Computed values

1. ZnSiN2 (R3m): optB88-vdW volume of the conventional unit cell (hexagonal axes, Z = 3) 129.5 Å³
2. hexagonal TaSi2: PET-OMATPES (a learned potential that was trained on r2SCAN), at its own relaxed structure and not DFT's volume of the conventional unit cell (9 atoms) 129.9 Å³, volume per atom 14.43 Å³
3. BaFe(PO4)F2 (P21/c): r2SCAN+U volume of the conventional unit cell 470.9 Å³, number of formula units Z 4
4. MgZnO2 (P4mm): MACE-MPA-0 (machine-learned potential) volume of the conventional unit cell 119.3 Å³, number of formula units Z 3
5. GaCrMoTe4 (P3m1): r2SCAN+rVV10 volume of the conventional unit cell (77 atoms) 1994 Å³
6. Ce5Sn3 (P63/mcm): r2SCAN volume of the conventional unit cell (16 atoms) 519.7 Å³, volume per atom 32.48 Å³
7. K3AsS4 (Pnma): r2SCAN+rVV10 volume of the conventional unit cell (Z = 4) 880.0 Å³
8. Tm7P3S6 (P-31m): r2SCAN volume of the conventional unit cell (Z = 1) 375.5 Å³
9. Ta2Nb2Ru (I4/mmm): PET-MAD-S 1.6 (machine-learned potential) volume of the conventional unit cell 170.5 Å³, number of formula units Z 2
10. InNa3O2 (Pmmm): MACE-MPA-0 (machine-learned potential) volume of the conventional unit cell (Z = 1) 106.9 Å³, volume per atom 17.81 Å³
11. Ti4AlSi3 (I4/mmm): r2SCAN volume of the conventional unit cell 233.9 Å³, number of atoms in the cell 16, volume per atom 14.62 Å³
12. MoSnSe4 (Imm2): r2SCAN+rVV10 volume of the conventional unit cell (Z = 2) 294.6 Å³, volume per atom 24.55 Å³
13. In4Sb3As (P-43m): revPBE volume of the conventional unit cell 285.2 Å³, number of formula units Z 1, volume per atom 35.65 Å³
14. Al2HfTe5 (C2/m): r2SCAN+rVV10 volume of the conventional unit cell (Z = 12) 3105 Å³, volume per atom 32.34 Å³
15. LiCuZn4 (P-3m1): r2SCAN volume of the conventional unit cell (Z = 1) 79.14 Å³
16. NbSnS4 (P2/m): PBE+D3(BJ) volume of the conventional unit cell 126.2 Å³, number of formula units Z 1, volume per atom 21.04 Å³
17. AgSn2TeS3 (R-3m): r2SCAN+rVV10 volume of the conventional unit cell (hexagonal axes, 42 atoms) 1079 Å³
18. CoNiSi2 (Pmc21): PET-OMat-S (machine-learned potential) volume of the conventional unit cell (Z = 2) 95.32 Å³
19. YCu3Al2 (Cmmm): r2SCAN volume of the conventional unit cell 187.9 Å³, number of formula units Z 2
20. USb (Fm-3m): HSE06 volume of the conventional unit cell 260.3 Å³, number of atoms in the cell 8
21. K2SnF6 (P-31m): r2SCAN volume of the conventional unit cell (9 atoms) 159.3 Å³
22. cubic SrSnO3 (Pm-3m): PET-OMat-S (machine-learned potential) volume of the conventional unit cell (5 atoms) 69.54 Å³
23. Hf3TaAs (Pm-3m): PBEsol volume of the conventional unit cell 113.0 Å³, number of atoms in the cell 5
24. Zn8Ge8Sb15O (C2): HSEsol volume of the conventional unit cell (64 atoms) 1695 Å³
25. IrPdCuAl (F-43m): GAM volume of the conventional unit cell (Z = 4) 221.0 Å³, volume per atom 13.81 Å³
26. ScHfCu4 (P4/mmm): SOGGA volume of the conventional unit cell 86.83 Å³, number of atoms in the cell 6, volume per atom 14.47 Å³
27. GeSnO2Br2 (P4mm): rev-vdW-DF2 volume of the conventional unit cell (6 atoms) 111.0 Å³
28. Pb2NbO2(SeO3)2Cl (P21): rVV10 volume of the conventional unit cell 471.2 Å³, number of atoms in the cell 28
29. Sc2MnNiAu8 (I4/mmm): PBEsol volume of the conventional unit cell (24 atoms) 401.2 Å³
30. Fe4CoPd2Ni (R3m): MACE-MPA-0 (machine-learned potential) volume of the conventional unit cell (hexagonal axes) 312.0 Å³, number of atoms in the cell 24
31. Cs4CaCdSe4 (I222): r2SCAN+rVV10 volume of the conventional unit cell (20 atoms) 780.2 Å³
32. Ga5As4Sb (I-4): PET-OMat-S (machine-learned potential) volume of the conventional unit cell 499.4 Å³, number of atoms in the cell 20